We ran PET-OMAD, anharmonic (SCPH), on a structure that the potential relaxed and DFT didn't on Li2TlPb [Fm-3m] (temperature: 300) and found that its minimum static SCPH frequency in the supercell at 300 K with a machine-learning interatomic potential is 21 1/cm, its SCPH static frequency of the lowest cell-doubling phonon at 300 K with an MLIP is 23 1/cm, its degree of anharmonicity σ at 300 K from SCPH with a machine-learning potential is 0.38, its vibrational contribution to the free energy at 300 K by SCPH with a machine-learned force field (MLFF) is -51.6 meV/atom and its dynamical stabilization temperature (SCPH, machine-learned potential) is 0.0 K.

When LaSbTe [P4/nmm] is calculated with r²SCAN, the ρ is 6.80 g/cm3, the energy above the convex hull of competing phases is 8 meV/atom, the cohesive energy E_c is 4.39 eV/atom and the density of states at the Fermi level is 0.22 per eV per atom.

When a free-standing 2D crystal of WO2 [R3m] (4 layers thick) is calculated with PET-OMAD-S+D3(BJ) (machine-learned potential), the energy of cleavage is 0.67 J/m^2.

We ran r2SCAN, of the electrons alone, at long wavelengths on LiMgH3 [R3c] and found that its refr. index is 1.900 and its birefringence is 0.011.